DFT results

Crystal, Space group, Case, Functional, Result
Au₂Ag₆Sb(0 1 0) surface, Immm, 8.7 Å thin film, r2SCAN+rVV10, average DOS within approximately ±0.2 eV of the Fermi level 0.283 states/eV per atom
SrSnS₂, R3̄m, keeping the SrPbS₂ lattice, PET-OMat-S (machine-learned potential), lowest optical phonon frequency at Γ (imaginary shown as negative) 23.50 cm⁻¹
BaSrAu10, Pmmm, -, r²SCAN, "absorption cross section per particle volume (C_abs/V) for a small sphere immersed in water, 400 to 700 nm 28 μm²/μm³; absorption cross section per particle volume (C_abs/V) for a small sphere immersed in water, 700 to 1350 nm 6.7 μm²/μm³"
BaTl2, P63/mmc, -, r²SCAN, mean Ba Bader volume 29.9 Å^3; mean Tl Bader volume 37.0 Å^3